First-principles data

r2SCAN+U run on Ca8Ni15AlO24(O2)8 (Pm, No. 6) finished: net moment = 1.00 μB/formula unit
r²SCAN run on tsumoite (BiTe) finished: net moment per formula unit = 0.00 μB
r²SCAN run on Pb2AlBr7 (P1) finished: total magnetic moment = 0.00 μB/formula unit
r²SCAN run on K2CoAs2 (Amm2, No. 38) finished: net magnetic moment = 0.00 μB/formula unit
r2SCAN+U run on Sr3Ru4O16 (P-4, No. 81) (remark: the magnetic order is undecided) finished: total magnetic moment = 2.00 μB per formula unit
optB86b-vdW run on RbSrBr3 (Cmcm, No. 63) finished: net magnetic moment = 0.00 μB/formula unit
GGA-PBEsol run on V2W3O12 (Pbcn, No. 60) (remark: other calculations of this phase find no net moment) finished: total spin moment = 4.00 μB per formula unit
r²SCAN run on LaTaO4 (I41/a, No. 88) finished: total spin moment per formula unit = 0.00 μB
r2SCAN+U run on FeSbO4 (I41md, No. 109) finished: total magnetization = 0.00 μB per formula unit
HSE06+D3 run on TiS2 (R-3m, No. 166) finished: total magnetic moment = 0.00 μB per formula unit
r²SCAN run on Ca2Cu2Te3 (Pnma) finished: magnetic moment = 0.00 μB/formula unit
r²SCAN run on MnCoSi (P-62m, No. 189) finished: total magnetic moment = 4.28 μB/formula unit
r²SCAN run on ScAlCTe (P41, No. 76) finished: total magnetic moment per formula unit = 0.00 μB
r²SCAN run on CaNi3Mn4O12 (Im-3, No. 204) finished: net magnetic moment = 6.02 μB per formula unit
r²SCAN run on HoCo2B2 (I4/mmm) (remark: 4f moments left out) finished: net magnetic moment = 0.00 μB/formula unit
r²SCAN run on Zr5NiSb9 (P4/n) finished: total magnetization per formula unit = 0.00 μB